Simulation summary

ZrPt$_{5}$Co$_{2}$ in I4/mmm, ferromagnetic
functional: DFT-PBEsol
DOS within ~0.4 eV of E$_{F}$: 0.926 states/eV per atom
degree of spin polarisation around E$_{F}$: -47.14 %
maximum spin magnetic moment on a single atom: 1.929 μB